Computed values

* Zn3Al2Te6 (space group C2): r²SCAN volume per atom 30.1 Å3/atom
* La8Ir3AsTe4 (space group R-3m): r2SCAN+rVV10 La–Ir nearest-neighbor distance 2.93 Å, La–As nearest-neighbor distance 3.03 Å, La–Te nearest-neighbor distance 3.25 Å
* CaMn5I12 (space group C2/m): r2SCAN+U+rVV10 fully spin-polarised energy range at the top of the valence band 0.11 eV, onset of opposite-spin states above the bottom of the conduction band 0.11 eV
* AlB3P2Sb2 (space group Cmm2): r²SCAN lattice parameter a 7.172 Å, unit-cell parameter b 7.323 Å, c-axis length 5.192 Å, density 4.444 g/cc, mean NN distance 2.151 Å, distance from phosphorus to the closest atom in its first coordination shell 2.053 Å
* MgV6O15 (space group Cm): r2SCAN+U vanadium 3d occupation number per atom 2.9, band center ε_3d − E_F of occupied V states -5.03 eV, oxygen 2p occupation number per atom 4.8, band center ε_2p − E_F of occupied O states -4.48 eV
* α-As2Se3: r2SCAN+rVV10 electron effective mass 0.84 m_e [lab value: As2Se3 (phase not stated): electron mass 0.36 m_e]
* RbCuAm2S4 (space group Cmcm): r²SCAN magnitude of C_Q(Cu) 10.0 MHz, frequency of the uppermost Cu NQR line 5.47 MHz
* CeSnO4 (space group P4/mmm), -3% (001) biaxial strain: LMBJ calculated VBM–CBM gap 2.08 eV
* MnFeTi(PO4)3 (space group R3c), at a temperature of 300 K: r2SCAN+U frequency ω at which the normalized cumulative κ_L of 100 nm grains reaches 50% 72 cm-1, frequency ω at which the normalized cumulative κ_L of 100 nm grains reaches 90% 216 cm-1
* Cs2RbTlPd2S4 (space group Cm): DD-RSH-CAM calculated VBM–CBM gap 2.74 eV
* LaPdAg2In4 (space group R-3m): r²SCAN E_form -0.38 eV/atom
* ScHfInGa (space group P4mm): r²SCAN ħω_p 4.29 eV, RMS Fermi velocity 4.52 ×10⁵ m/s, electrical resistivity times electron MFP 13.4 ×10⁻¹⁶ Ω m², lowest Drude plasma frequency 3.04 eV, ω_p,max 4.79 eV, ρ × λ (best axis) 11.2 ×10⁻¹⁶ Ω m²
* Cs4Ge(P2Se6)2 (space group Pca21), on the r2SCAN+rVV10 structure: mBJ calculated VBM–CBM gap 1.87 eV [lab value: Cs4Ge(P2Se6)2 (orthorhombic): band gap 2.0 eV]
* Mn2Rh (space group I4/mmm), (105) surface: r²SCAN E_vac − E_F 3.97 eV
* SnVSbO6 (space group P-31c): r2SCAN+U ΔE_hull 81 meV/atom, density 6.38 g/cc, heat of formation with spin-orbit effects included -1.963 eV/atom
* SnGeO3 (space group R-3): G₀W₀@r2SCAN calculated difference between the direct and fundamental G0W0 band gaps without excitonic effects 1.05 eV